## Mg5Pd6Bi [Cmmm]
r²SCAN results
remark: with spin-orbit coupling
ΔE vs. competing phases: 35 meV atom⁻¹